First-principles data

1. Y₂IrPd₃In₂ (P3m1, no. 156): r2SCAN meta-GGA interband ε2 (0.5 eV) 105, interband ε2 (0.75 eV) 59, interband ε2 (1 eV) 25, interband ε2 (1.25 eV) 21, interband ε2 (1.5 eV) 17, interband ε2 (2 eV) 12